crystal  symmetry  functional  total magnetic moment per formula unit [μB]
ZnInGaSe4  No. 82  r2SCANh  0.00